Computed values

Calculations on the (112) surface of MgMo3B8 (C2/m) with r²SCAN yield a surface energy of 1.7 J/m^2.
With r²SCAN, we obtain for the (102) surface of Pt2ZnAl (P4/mmm) (ending in Pt2ZnAl over Pt2ZnAl) a surface energy of 1.3 J/m^2.
Calculations on a Ho4PdGa12(1 1 1) slab (#229) with r²SCAN yield a surface energy of 1.2 J/m^2.
Calculations on a Ti3Ta2Re4Pd(1 0 0) slab (#123) with r²SCAN yield a surface energy of 3.1 J/m^2.